We ran r2SCAN+SOC on C49 ZrSi₂ and found that its volume of the unit cell is 201.0 Å³, its number of atoms in the cell is 12 and its volume per atom is 16.75 Å³.

We ran DFT (LDA) on half-Heusler TiPdGe and found that its cell volume V is 198.3 Å³ and its number of atoms in the cell is 12.

We ran DFT-PBEsol on Ti3Mo [Immm] and found that its volume of the unit cell is 128.5 Å³ and its number of formula units Z is 2.

When TaPd [P4/mmm] is calculated with AM05, the unit cell volume (2 atoms) is 31.31 Å³.

When Co₃Ni₂Si₁₀ [I4/mmm] is calculated with DFT-r2SCAN, the unit cell volume (Z = 2) is 378.0 Å³.

When WMoCoAl [F4̄3m] is calculated with MACE-MPA-0 (machine-learned potential), the unit cell volume is 222.7 Å³ and the number of atoms in the cell is 16.

When C₃BrN [P2₁/m] is calculated with rVV10, the volume of the unit cell is 183.5 Å³ and the number of formula units Z is 2.

We ran DFT-PBEsol on Zr2IrAuSn2 [R3m] and found that its cell volume (hexagonal axes, 18 atoms) is 387.8 Å³.

We ran r2SCAN+rVV10 on K2NbSe3 [P63/mcm] and found that its unit cell volume is 650.6 Å³ and its number of formula units Z is 4.

We ran r2SCAN+rVV10 on KBa2PCl2 [P63mc] and found that its volume of the unit cell (12 atoms) is 404.6 Å³ and its volume per atom is 33.72 Å³.

We ran DFT-PBEsol on MgNb₂Rh₃ [P4/mmm] and found that its volume of the unit cell is 91.07 Å³ and its number of formula units Z is 1.

When SrGeSe₃ [C2/m] is calculated with DFT-r2SCAN, the unit cell volume (20 atoms) is 565.9 Å³ and the volume per atom is 28.30 Å³.

We ran GFN1-xTB (tight binding) on zinc blende AlP and found that its unit cell volume (Z = 4) is 172.1 Å³ and its volume per atom is 21.51 Å³.

We ran r2SCAN+U on Ru₂VO₄F₂ [Cmmm] and found that its unit cell volume is 392.8 Å³ and its number of atoms in the cell is 36.

When 2H delafossite CuGaO₂ is calculated with DFT-PBEsol, the volume of the unit cell is 87.82 Å³ and the number of atoms in the cell is 8.

When MgZn₂O₃ [Imm2] is calculated with r2SCANh, the unit cell volume (Z = 2) is 140.8 Å³ and the volume per atom is 11.73 Å³.

When Sr₄Rh₂Ag [Cm] is calculated with DFT-r2SCAN, the volume of the conventional unit cell is 892.4 Å³ and the number of formula units Z is 4.

We ran DFT-r2SCAN on SrIr2As2 [I4/mmm] and found that its cell volume V (10 atoms) is 201.4 Å³ and its volume per atom is 20.14 Å³.

We ran PET-MAD-S 1.6 (machine-learned potential) on Mo5WAl8 [Amm2] and found that its volume of the conventional unit cell is 426.6 Å³ and its number of formula units Z is 2.

When ordered In₀.₅Ga₀.₅S₀.₂₅Se₀.₇₅ [Pm] is calculated with rev-vdW-DF2, the unit cell volume (8 atoms) is 211.9 Å³.

We ran DFT-r2SCAN on SrCa₂MgNi [P4/mmm] and found that its cell volume V is 158.1 Å³, its number of atoms in the cell is 5 and its volume per atom is 31.62 Å³.

We ran DFT-r2SCAN on Ti10VSb5 [I422] and found that its conventional cell volume (Z = 2) is 582.4 Å³.

When CuTaF₆ [P4₂/mcm] is calculated with DFT-HSE06, the cell volume V (Z = 2) is 217.6 Å³.

We ran EAM (force field) on TaW2 [P-3m1] and found that its conventional cell volume is 49.42 Å³, its number of formula units Z is 1 and its volume per atom is 16.47 Å³.